Calculated properties

MS0 predicts that MgPdGa [I4mm] has a cell volume (Z = 2) of 94.03 Å³.

r²SCAN+rVV10 gives CdMoTeO6 [P-421m] a volume of the unit cell (18 atoms) of 248.9 Å³.

MACE-MPA-0 (machine-learned potential) gives Cu₂ZnSiSeSTe₂ [Cm] a cell volume V of 379.2 Å³, a number of formula units Z of 2 and a volume per atom of 23.70 Å³.

r²SCAN+rVV10 predicts that TlBi [P4/mmm] has a unit cell volume of 61.84 Å³ and a number of atoms in the cell of 2.

MACE-MPA-0 (machine-learned potential) gives SrRh₂As₂ [P2₁/c] a unit-cell volume of 412.7 Å³ and a number of formula units Z of 4.

r2SCAN meta-GGA gives GdCu₄Hg [F-43m] a volume of the unit cell (Z = 4) of 370.1 Å³ and a volume per atom of 15.42 Å³.

r2SCAN meta-GGA predicts that Y5HfAs6 [C2/m] has a unit cell volume of 567.1 Å³, a number of atoms in the cell of 24 and a volume per atom of 23.63 Å³.

r²SCAN+rVV10 gives GaNF [C2/m] a cell volume V (12 atoms) of 220.8 Å³ and a volume per atom of 18.40 Å³.

DFT (PBEsol) gives Hg2BiSbO6 [R-3] a cell volume V (hexagonal axes, Z = 3) of 419.8 Å³.

HSE06+D3 predicts that InNHCl [Pm] has a unit cell volume of 372.0 Å³, a number of formula units Z of 6 and a volume per atom of 15.50 Å³.

r2SCAN meta-GGA predicts that cubic SrSnO₃ [Pm-3m] has a volume of the unit cell (5 atoms) of 67.28 Å³ and a volume per atom of 13.46 Å³.

r2SCAN meta-GGA gives ScIr₂O₆ [P2₁/m] a cell volume of 201.6 Å³ and a number of atoms in the cell of 18.

r²SCAN+rVV10 gives rock salt CaS [Fm-3m] a volume of the unit cell of 182.6 Å³ and a number of formula units Z of 4.

r2SCAN meta-GGA predicts that Sr3Zr2PbO9 [P4/mmm] has a cell volume of 218.5 Å³ and a number of formula units Z of 1.

HSE06+D3 gives MgCdTe₂ [R3m] a volume of the unit cell (hexagonal axes) of 394.2 Å³ and a number of formula units Z of 3.

HSE12s gives Zr₂CoNiSi₂ [C2/m] a volume of the conventional unit cell (Z = 2) of 174.9 Å³ and a volume per atom of 14.58 Å³.